First-principles data

- Ti6GeBi2 (P-62m, no. 189): DFT-r2SCAN energy above the hull (EAH) 12 meV atom⁻¹, atomization energy per atom 4.44 eV atom⁻¹, N(EF) 0.58 per eV per atom, unrenormalized Sommerfeld coefficient γ0 12.33 mJ/(mol K²), crystallographic density Dx 7.63 g/cm^3, SOC-corrected formation energy -0.356 eV atom⁻¹
- AcEuCl4 (C2/c, no. 15): r2SCAN+rVV10 energy above the hull (EAH) 112 meV atom⁻¹, atomization energy per atom 4.54 eV atom⁻¹, N(EF) 0.14 per eV per atom, unrenormalized Sommerfeld coefficient γ0 1.92 mJ/(mol K²), crystallographic density Dx 5.08 g/cm^3, SOC-corrected formation energy -2.615 eV atom⁻¹
- Hf6CoBi2 (P-62m): DFT-r2SCAN CV,m at 50 K 102.6 J/(mol K), CV,m at 100 K 176.4 J/(mol K), CV,m at 200 K 210.6 J/(mol K), CV,m at 298 K 217.8 J/(mol K), CV,m at 600 K 223.2 J/(mol K), CV,m at 1000 K 224.1 J/(mol K)
- Ge3Nb3N4O6 (Amm2, no. 38): PBEsol+DMFT Sommerfeld constant 8.16 mJ/(mol K²)
- Ga4Ag3Mg2 (C2/m, no. 12): DFT-r2SCAN energy above the hull (EAH) 68 meV atom⁻¹, atomization energy per atom 2.64 eV atom⁻¹, N(EF) 0.27 per eV per atom, unrenormalized Sommerfeld coefficient γ0 5.76 mJ/(mol K²), crystallographic density Dx 6.89 g/cm^3
- CoCs2F6 (Fm-3m, no. 225): r2SCAN+U vibrational entropy at 50 K 50.4 J/(mol K), vibrational entropy at 100 K 113.4 J/(mol K), vibrational entropy at 200 K 208.8 J/(mol K), vibrational entropy at 298 K 279.9 J/(mol K), vibrational entropy at 600 K 422.1 J/(mol K), vibrational entropy at 1000 K 533.7 J/(mol K)
- PaCe3Rb4S8 (R-3m, no. 166): r2SCAN+rVV10 energy above the hull (EAH) 23 meV atom⁻¹, atomization energy per atom 5.00 eV atom⁻¹, N(EF) 0.50 per eV per atom, unrenormalized Sommerfeld coefficient γ0 18.7 mJ/(mol K²), crystallographic density Dx 4.44 g/cm^3, SOC-corrected formation energy -2.019 eV atom⁻¹
- CaCuGa2 (Cmcm): DFT-r2SCAN energy above the hull (EAH) 21 meV atom⁻¹, atomization energy per atom 3.34 eV atom⁻¹, N(EF) 0.28 per eV per atom, unrenormalized Sommerfeld coefficient γ0 2.64 mJ/(mol K²), crystallographic density Dx 5.46 g/cm^3
- SnSi5 (P3m1, no. 156): DFT-PBEsol entropy (298.15 K) 142.68 J/(mol K)
- ZnEuSb2 (P4/nmm, no. 129): r2SCAN+rVV10 energy above the hull (EAH) 0.0 meV atom⁻¹, atomization energy per atom 3.13 eV atom⁻¹, N(EF) 0.34 per eV per atom, unrenormalized Sommerfeld coefficient γ0 3.16 mJ/(mol K²), crystallographic density Dx 7.47 g/cm^3, SOC-corrected formation energy -0.715 eV atom⁻¹
- ReVSe4 (Cm, no. 8), at a pressure of 4 GPa: PBEsol+DMFT Sommerfeld constant 5.514 mJ/(mol K²)
- LaAg2Cs3F9 (P-3m1, no. 164): DFT-r2SCAN energy above the hull (EAH) 46 meV atom⁻¹, atomization energy per atom 4.10 eV atom⁻¹, N(EF) 0.21 per eV per atom, unrenormalized Sommerfeld coefficient γ0 7.5 mJ/(mol K²), crystallographic density Dx 5.17 g/cm^3
- ZnAu2La8 (C2/m, no. 12): DFT-r2SCAN energy above the hull (EAH) 12 meV atom⁻¹, atomization energy per atom 4.01 eV atom⁻¹, N(EF) 1.02 per eV per atom, unrenormalized Sommerfeld coefficient γ0 26.5 mJ/(mol K²), crystallographic density Dx 7.60 g/cm^3, SOC-corrected formation energy -0.412 eV atom⁻¹
- LaZrF7 (P21): DFT-r2SCAN CV,m at 50 K 54.0 J/(mol K), CV,m at 100 K 113.4 J/(mol K), CV,m at 200 K 171.0 J/(mol K), CV,m at 298 K 194.4 J/(mol K), CV,m at 600 K 216.0 J/(mol K), CV,m at 1000 K 221.4 J/(mol K)
- Be2TiC2 (P-3m1, no. 164), at: M: r2SCAN, harmonic ratio of upper to lower edge energy of the lowest-energy phonon gap with the r2SCAN meta-GGA (taken as 1 if gapless) 1, E_ZPE (r2SCAN) 101.2 meV atom⁻¹, S_vib(298 K, r2SCAN) 45.0 J/(mol K), ω_min(M) (r²SCAN, negative if imaginary) 224 1/cm
- Al4Ni2CoTa (P4/mmm, no. 123): PBEsol+DMFT Sommerfeld constant 19.712 mJ/(mol K²)
- Sc5As4Se (I4/m): r2SCAN+rVV10, harmonic ratio of upper to lower edge energy of the lowest-energy phonon gap with the r2SCAN meta-GGA (taken as 1 if gapless) 1, E_ZPE (r2SCAN) 34.9 meV atom⁻¹, S_vib(298 K, r2SCAN) 297 J/(mol K)
- Mo3V2Nb3 (Immm, no. 71): DFT-r2SCAN energy above the hull (EAH) 29 meV atom⁻¹, atomization energy per atom 5.78 eV atom⁻¹, N(EF) 0.78 per eV per atom, unrenormalized Sommerfeld coefficient γ0 14.64 mJ/(mol K²), crystallographic density Dx 8.74 g/cm^3
- ordered Ba0.8Ca0.2Mg (P4/mmm, no. 123): DFT-r2SCAN energy above the hull (EAH) 32 meV atom⁻¹, atomization energy per atom 1.93 eV atom⁻¹, N(EF) 0.78 per eV per atom, unrenormalized Sommerfeld coefficient γ0 3.66 mJ/(mol K²), crystallographic density Dx 2.97 g/cm^3
- PtY2Ge (P2_1/m, no. 11): DFT-r2SCAN energy above the hull (EAH) 0.0 meV atom⁻¹, atomization energy per atom 5.64 eV atom⁻¹, N(EF) 0.18 per eV per atom, unrenormalized Sommerfeld coefficient γ0 1.72 mJ/(mol K²), crystallographic density Dx 8.09 g/cm^3, SOC-corrected formation energy -1.182 eV atom⁻¹
- Al3Ni4 (I4/mmm, no. 139): PBEsol+DMFT Sommerfeld constant 12.705 mJ/(mol K²)
- ordered Hf0.75Ti0.25P (P3m1, no. 156): PBEsol+DMFT Sommerfeld constant 1.390 mJ/(mol K²)
- Zn5Au2Ba5 (C2/m, no. 12): DFT-r2SCAN energy above the hull (EAH) 66 meV atom⁻¹, atomization energy per atom 2.38 eV atom⁻¹, N(EF) 0.65 per eV per atom, unrenormalized Sommerfeld coefficient γ0 18.2 mJ/(mol K²), crystallographic density Dx 6.04 g/cm^3, SOC-corrected formation energy -0.351 eV atom⁻¹
- FeMnSr2O6 (Fm-3m, no. 225): r2SCAN+U energy above the hull (EAH) 26 meV atom⁻¹, N(EF) 0.31 per eV per atom, unrenormalized Sommerfeld coefficient γ0 7.3 mJ/(mol K²), crystallographic density Dx 5.57 g/cm^3
- PaTlO3 (Pm-3m, no. 221): r2SCAN, harmonic, at constant volume constant-volume heat capacity at 298 K (r2SCAN, harmonic approximation) 110.5 J/(mol K)
- SnNbS2Se2 (R3m, no. 160), at a pressure of 3 GPa: PBEsol+DMFT Sommerfeld constant 10.632 mJ/(mol K²)
- TiHf2B2 (Immm, no. 71): DFT-r2SCAN energy above the hull (EAH) 74 meV atom⁻¹, atomization energy per atom 6.56 eV atom⁻¹, N(EF) 0.34 per eV per atom, unrenormalized Sommerfeld coefficient γ0 4.00 mJ/(mol K²), crystallographic density Dx 10.24 g/cm^3, SOC-corrected formation energy -0.606 eV atom⁻¹
- RhIrP6 (C2/m): DFT-r2SCAN energy above the hull (EAH) 0.0 meV atom⁻¹, atomization energy per atom 4.82 eV atom⁻¹, N(EF) 0.013 per eV per atom, unrenormalized Sommerfeld coefficient γ0 0.24 mJ/(mol K²), crystallographic density Dx 6.16 g/cm^3, SOC-corrected formation energy -0.703 eV atom⁻¹
- AlZnGd (P6_3/mmc, no. 194): DFT-r2SCAN energy above the hull (EAH) 15 meV atom⁻¹, atomization energy per atom 3.50 eV atom⁻¹, N(EF) 0.44 per eV per atom, unrenormalized Sommerfeld coefficient γ0 3.09 mJ/(mol K²), crystallographic density Dx 6.57 g/cm^3
- NiTi2Ge2 (C2/m, no. 12): DFT-r2SCAN energy above the hull (EAH) 84 meV atom⁻¹, atomization energy per atom 4.99 eV atom⁻¹, N(EF) 0.58 per eV per atom, unrenormalized Sommerfeld coefficient γ0 6.85 mJ/(mol K²), crystallographic density Dx 6.75 g/cm^3
- Ti2PdC (Cmcm): DFT-r2SCAN energy above the hull (EAH) 45 meV atom⁻¹, atomization energy per atom 6.03 eV atom⁻¹, N(EF) 0.71 per eV per atom, unrenormalized Sommerfeld coefficient γ0 6.64 mJ/(mol K²), crystallographic density Dx 6.79 g/cm^3
- GaZnAu4Sc2 (R-3m, no. 166): DFT-r2SCAN energy above the hull (EAH) 52 meV atom⁻¹, atomization energy per atom 3.89 eV atom⁻¹, N(EF) 0.43 per eV per atom, unrenormalized Sommerfeld coefficient γ0 8.16 mJ/(mol K²), crystallographic density Dx 11.97 g/cm^3, SOC-corrected formation energy -0.654 eV atom⁻¹